First-principles data

Pd4InSn12 (Im-3); r²SCAN; Pd 4d projected DOS at the Fermi level (states/eV per Pd atom) 0.077; In 5s projected DOS at the Fermi level (states/eV per In atom) 0.059; In 5p projected DOS at the Fermi level (states/eV per In atom) 0.085; Sn 5s projected DOS at the Fermi level (states/eV per Sn atom) 0.043; Sn 5p projected DOS at the Fermi level (states/eV per Sn atom) 0.43